Calculated properties

| Compound | Space group | Method | Result |
|---|---|---|---|
| I4/mmm Ca4P2O(001) on Fm-3m PbS(100) | - | r2SCAN+rVV10 with HSE06 band edges | valence band offset of Ca4P2O with respect to PbS -0.727 eV |
| Au5Pd5Er2(31-3) | C2/m | RPBE | workfunction 4.2 eV |
| VTa2Te6 | C2/m | r2SCAN+rVV10 | modulus of rigidity (G) 18.2 GPa; elastic modulus 45.3 GPa; Poisson's coefficient ν 0.24; crystallographic density Dx 7.76 g cm⁻³; incompressibility K 27.8 GPa; universal anisotropic index 2.0 |
| DyBaRbBr6 | P-31c | r2SCAN+rVV10 | formation energy per atom -2.2 eV per atom |